Simulation summary

r²SCAN+rVV10 predicts that the (101̄0) surface plane of CsMgBr₃ (cesium magnesium bromide) (P6₃/mmc) has an adsorption energy of CO calculated with this run's functional of -0.216 eV and an adsorbate bond length d(CO) of 1.128 Å. SevenNet-0 (machine-learned potential) gives Ta2VFe3 (R-3m) a lowest optical phonon frequency at Γ (imaginary shown as negative) of 70.11 1/cm. r²SCAN+rVV10 predicts that Cd(0001) on TiAl-ended Ti3AlN(111) (antiperovskite structure) has a separation work of 2.34 J m⁻², an adhesion energy Wad (capped at twice the metal's surface energy) of 0.92 J m⁻², a Young–Dupré contact angle of 0 deg and an interfacial spacing d of 2.30 Å. HISS+SOC gives Pt₂TaZn (Pmm2) a density of electronic states g(E) within roughly 0.2 eV on either side of the Fermi level of 0.434 states/eV per atom and a mean Fermi speed of 5.464 10⁵ m/s. r²SCAN+rVV10 predicts that Ba₂Bi₂Mg₂Sb (C2/m) has a principal component of the electric field gradient at the antimony site of 13.8 ×10²¹ V/m², a Sb-site field-gradient asymmetry parameter of 0.07, an absolute value of eQV_zz/h at the antimony nucleus of 181 MHz and a Sb NQR frequency ν_NQR (highest line) of 54.2 MHz. r²SCAN + SOC predicts that Ag₃As₃In₂O₁₂ (C2/c) has a valence-band spin splitting of 0.00 meV, a valence-band spin-splitting constant of 0.00 eV Å, a conduction-band spin splitting of 0.00 meV and a spin-splitting coefficient α for conduction electrons of 0.00 eV Å. r²SCAN predicts that the GeSiZr(010) surface (Cmcm) has a surface energy of 1.41 J m⁻². r²SCAN predicts that AlGaLa₂ (P4/mmm) has a calculated VBM–CBM gap of 0.00 eV. r²SCAN+rVV10 gives Bi₂Cs₃S₆Sc (C2/m) an electron band mass of 0.57 m0. HSE gives the (100) surface of HfVGe (P4/nmm) (11.0 Å film) (remark: doubtful: it includes the strain energy of another functional's geometry) a surface energy of 2.68 J m⁻². r²SCAN+rVV10 predicts that a-Zn₀.₃₁Al₀.₃In₀.₂₆Ga₀.₁₃O₁.₃₄ (remark: a learned potential made the glass) has a vibrational specific heat (harmonic, T = 500 K) of 0.583 J g⁻¹ K⁻¹ and a vibrational specific heat (harmonic, T = 600 K) of 0.604 J g⁻¹ K⁻¹. r²SCAN gives AuIr₅S₈ (F4̄3m) a closest Ir–S contact distance of 2.33 Å and a closest Au–S contact distance of 2.41 Å. r²SCAN+U predicts that KFeCr2O8 (P-3) has a separation of the two highest valence bands in the VBM spin channel of 0.01 eV. GGA-PBEsol predicts that SrCuAgSiSSe3 (P1) has a lowest optical phonon frequency at Γ (imaginary shown as negative) of 22.40 1/cm. r²SCAN predicts that AlAu₂GaLa (P4/nmm) has a bulk resistivity times mean free path along the axis where the product is largest of 16.9 ×10⁻¹⁶ Ω m². r²SCAN+rVV10 gives Nb₂Se₉V (P2₁/m) a calculated density of 6.12 g cm⁻³, an energy relative to the most stable decomposition products of 14 meV atom⁻¹, an E_coh of 4.31 eV atom⁻¹ and a total density of states (TDOS) at EF of 0.26 per eV per atom. HSE gives interstitial H in WMoSe4 (P-6m2) a (0/+1) CTL above the VBM of 1.36 eV and a (0/+1) CTL below the CBM of 0.06 eV. r²SCAN predicts that Nd₇Pt₃ (P6₃mc) has a Fermi-level DOS including spin-orbit effects of 1.14 per eV per atom. r²SCAN+rVV10 predicts that inverse spinel magnesium orthostannate (Imma) has a net magnetization of 0.00 Bohr magnetons per atom. r²SCAN with HSE06 band edges gives a Ru₂Si contact on 6H-SiC(0001̄) (remark: this method failed its lab check) a Schottky barrier Φn of 1.06 eV and a Schottky barrier Φp of 1.85 eV. r²SCAN+rVV10 predicts that C₂LaSc (Pbam) has a V/N of 16.6 Å³ per atom. r²SCAN+rVV10 with HSE06 band edges gives I4/mmm HfH2(112) on Pm-3m RbHgF3(100) (remark: this method failed a lab check: a barrier's change between two metals on one substrate) a Schottky barrier Φn of -0.04 eV and a Schottky barrier Φp of 2.26 eV. r²SCAN predicts that BPd₄Pt₂ (Fddd) has a formation enthalpy of -0.18 eV atom⁻¹. r²SCAN+U+rVV10 shifted to the HSE06 gap predicts that RbMn2PuBr8 (P-3) has an energy at which direct absorption first reaches 1 per micrometre of 4.40 eV, a calculated absorption onset relative to the band gap of 1.19 eV, an energy at which direct absorption first reaches 10 per micrometre of 5.55 eV, a direct contribution to the absorption coefficient at 589 nm of 0.00 per μm and a η_max of an ideal 0.5 μm thick solar cell (direct transitions only) of 0.2 %. r²SCAN gives Be₂P₂Sr (I4/mmm) a formation enthalpy of -0.83 eV atom⁻¹. r²SCAN predicts that the PdY₆Zn₅(011) surface (Immm) (top layer a half layer of Pd, then Y) has a surface energy of 1.34 J m⁻². r²SCAN gives Te migration by the vacancy mechanism in SiC (P63mc) (4H, on Si's site, paired with a vacancy of Si, charge +1, unpaired electrons: 1) a migration energy for two-dimensional diffusion in the (0 0 1) plane of 5.63 eV and a max. ETS over solute jumps of 4.63 eV. r²SCAN predicts that AgO₄Te (P2₁/c) (T = 300 K) has a median free path of the heat carriers of 53 nm, a median speed of heat-carrying phonons of 2.8 km/s and a median phonon scattering time for heat-carrying modes of 18 ps. r²SCAN + SOC predicts that p-type transport in monoclinic rubidium dihydrogen phosphate (P2₁/m) (remark: The holes are so heavy that they may hop rather than move in bands, which the calculation assumes) has a largest ratio of power factor to scattering time at 300 K of 8.2 ×10¹⁰ W/(m K² s), a largest ratio of power factor to scattering time at 600 K of 13 ×10¹⁰ W/(m K² s) and a largest ratio of power factor to scattering time at 900 K of 13 ×10¹⁰ W/(m K² s). r²SCAN predicts that HfLi₂S₃ (C2/m) has an elastic modulus c46 of -3.0 GPa. r²SCAN+D3(BJ) predicts that Pt₂Se₇TeZr₂ (P3m1) has a density of electronic states g(E) within roughly 0.4 eV on either side of the Fermi level of 0.180 states/eV per atom. r²SCAN gives Ba₃O₆Ti₂ (I4/mmm) a lowest optical phonon frequency at Γ (imaginary shown as negative) of 63.95 1/cm.